r²SCAN gives NaBF4 (P-43m) a cell volume of 73.08 Å³ and a number of formula units Z of 1.
r²SCAN predicts that thallium gallium antimonide (TlGaSb2) (P-4m2) has a cell volume (4 atoms) of 131.6 Å³.
r²SCAN gives V3SiN (Cmcm) a cell volume of 224.8 Å³, a number of formula units Z of 4 and a volume per atom of 11.24 Å³.
r²SCAN predicts that the Cd-Sn compound Cd7Sn2 (P-31m) has a cell volume of 210.2 Å³ and a number of atoms in the cell of 9.
GGA-PBEsol predicts that In3AlSb4 (P-4m2) has a cell volume of 265.1 Å³ and a number of formula units Z of 1.
r²SCAN gives CdIn2SiAs2P2 (Fmm2) a cell volume of 792.7 Å³ and a number of formula units Z of 4.
r²SCAN gives FeSi-type OsSi (P2_13) a cell volume (8 atoms) of 107.7 Å³.
GGA-PBEsol predicts that the Mo-Ru-Ir-Al compound Mo2RuIr5Al4 (I4/mmm) has a cell volume (Z = 2) of 328.5 Å³.
GGA-PBEsol predicts that K2Au2ICl3 (Cm) has a cell volume (16 atoms) of 587.7 Å³.
GGA-PBEsol gives indium telluride (In2Te) (C2/m) a cell volume of 353.7 Å³ and a number of atoms in the cell of 12.
r²SCAN predicts that Bi2SbTe3 (P-3m1) has a cell volume of 195.1 Å³ and a number of atoms in the cell of 6.
MACE-MPA-0+D3(BJ) (machine-learned potential) gives calcium lead titanium oxide (CaPbTi2O6) (P4/mmm) a cell volume (10 atoms) of 119.0 Å³.
SevenNet-l3i5 (machine-learned potential) gives strontium magnesium oxide (SrMgO2) (R-3m) a cell volume (hexagonal axes) of 161.5 Å³, a number of formula units Z of 3 and a volume per atom of 13.46 Å³.
r²SCAN gives Sc3CN (P3m1) a cell volume of 75.50 Å³ and a number of formula units Z of 1.
r²SCAN predicts that KIn2F7 (Cmmm) has a cell volume (Z = 2) of 299.8 Å³.
r²SCAN+rVV10 predicts that RbScInSe3 (C2/m) has a cell volume (Z = 4) of 809.8 Å³ and a volume per atom of 33.74 Å³.
r²SCAN gives BiScO3 (R3m) a cell volume (hexagonal axes) of 220.8 Å³ and a number of atoms in the cell of 15.
HSE predicts that PbSiCSn (R3m) has a cell volume (hexagonal axes, Z = 3) of 265.1 Å³.
MACE-MPA-0+D3(BJ) (machine-learned potential) predicts that WMoS2Se2 (Cm) has a cell volume of 225.5 Å³ and a number of formula units Z of 2.
LDA gives Cu6BiSn (P-6m2) a cell volume of 115.1 Å³ and a number of atoms in the cell of 8.
GGA-PBEsol predicts that silver lead bromide (Ag2PbBr4) (C2/m) has a cell volume (Z = 2) of 423.1 Å³.
MACE-MPA-0 (machine-learned potential) predicts that titanium ruthenium oxide (TiRuO4) (P2_1/c) has a cell volume (Z = 2) of 119.9 Å³.
GGA-PBEsol gives silver zinc niobium oxide (AgZnNbO4) (I-4) a cell volume of 225.3 Å³, a number of formula units Z of 2 and a volume per atom of 16.09 Å³.
GGA-PBEsol gives AgYSe2 (P-3m1) a cell volume (4 atoms) of 91.60 Å³.
SevenNet-l3i5+D3(BJ) (machine-learned potential) predicts that KNaO8I2 (R-3m) has a cell volume (hexagonal axes, 36 atoms) of 607.8 Å³ and a volume per atom of 16.88 Å³.
r²SCAN+rVV10 gives potassium erbium yttrium selenide (K3Er2YSe6) (C2/m) a cell volume (24 atoms) of 674.2 Å³.
r²SCAN+rVV10 predicts that the Ta-Co compound Ta2Co (I4/mcm) has a cell volume of 181.9 Å³ and a number of formula units Z of 4.
GGA-PBEsol gives vacancy-ordered double perovskite Rb2MoCl6 a cell volume (36 atoms) of 963.4 Å³.
r²SCAN gives Dy6WO12 (R-3) a cell volume (hexagonal axes) of 767.2 Å³ and a number of formula units Z of 3.
MACE-MPA-0 (machine-learned potential) gives Rb3OI (P6_3/mmc) a cell volume of 385.0 Å³ and a number of atoms in the cell of 10.
PET-OMAD-S (machine-learned potential) predicts that K2Ba3Ca3 (R3m) has a cell volume (hexagonal axes, 24 atoms) of 1286 Å³.
r²SCAN+rVV10 gives copper aluminum phosphide (Cu4AlP2) (R-3m) a cell volume (hexagonal axes, 21 atoms) of 294.8 Å³.